{"formula": "AlMnCu₂ Heusler alloy(100) surface", "case": "MnAl termination above 2 Cu", "xc": "r²SCAN", "electron work function [eV]": 4.19}
{"formula": "rhombohedral Sb(0001) grown on cubic InAs(111)A", "xc": "r²SCAN+rVV10", "remark": "this method failed a lab check: work of separation", "ideal work of separation [J m-2]": 0.50}